Computed values

SrCuZnF7 (space group P21/c) was studied in r2SCAN+U, where its volume of the conventional unit cell equals 480.4 Å³ and its number of atoms in the cell equals 40.
Mn2CoSn2 (space group Ibam) was studied in r2SCAN, where its conventional cell volume equals 371.0 Å³ and its number of atoms in the cell equals 20.
Within r2SCAN, Zr2Zn (space group I4/mmm) is found to have a unit cell volume of 122.4 Å³ and a number of atoms in the cell of 6.
Within r2SCAN, GaCrTiC (space group P3̄m1) is found to have a cell volume (8 atoms) of 103.0 Å³.
Within rev-vdW-DF2, diamond-cubic Ge (space group Fd-3m) is found to have a unit cell volume (8 atoms) of 193.2 Å³.
PdRhCoTa (space group Pmmm) was studied in r2SCAN, where its unit-cell volume equals 56.04 Å³ and its number of formula units Z equals 1.
IrMnSrAs₂ (space group F222) was studied in SevenNet-l3i5 (machine-learned potential), where its cell volume V equals 403.4 Å³, its number of formula units Z equals 4 and its volume per atom equals 20.17 Å³.
NiPdAs (space group P6̄2m) was studied in HSE06, where its unit cell volume equals 121.7 Å³ and its number of formula units Z equals 3.